First-principles data

[PBEsol] TiPd2Sn (I4/mmm, No. 139): formation energy = -0.7 eV/atom
[r2SCAN+rVV10] Cu5AgP2 (R3m, No. 160): formation energy = 0.1 eV/atom
[PBEsol] AuCu2GeTe4 (Aem2, No. 39): formation energy = 0.0 eV/atom
[PET-OMAD-S (machine-learned potential)] Hf2GaSb3 (P-4m2, No. 115): formation energy = -0.5 eV/atom
[PBEsol] Hf2ZrTcO (P4/mmm, No. 123): formation energy = -1.3 eV/atom
[LDA] Cd2Ag3 (Immm, No. 71): formation energy = -0.1 eV/atom
[r²SCAN] Ca4PbBi2O2 (Pmm2, No. 25): formation energy = -1.7 eV/atom
[optB86b-vdW] Y3Mg2Ru (Cmmm, No. 65): formation energy = -0.2 eV/atom
[PBEsol] CaZr2Ru2 (I4/mmm, No. 139): formation energy = -0.2 eV/atom
[r2SCAN+D3(BJ)-ATM+SOC] GaAl4PAs4 (Imm2): formation energy = -0.6 eV/atom
[HSE06+D3] PtVSbS6 (P-1, No. 2): formation energy = -0.6 eV/atom
[r²SCAN] Tl2AgF6 (P4_2/mnm, No. 136): formation energy = -1.8 eV/atom
[r2SCAN+U+rVV10] Sr4Ti3O10 (I4/mmm): formation energy = -3.4 eV/atom
[MACE-MPA-0 (machine-learned potential)] MgCu2SnSe2S2 (P2, No. 3), 1 + 1 superlattice: formation energy = -0.6 eV/atom
[RPA@r2SCAN] Cs2NaInH6 (Fm-3m, No. 225): formation energy = -0.2 eV/atom
[r²SCAN] HfMn4In (F-43m, No. 216): formation energy = -0.1 eV/atom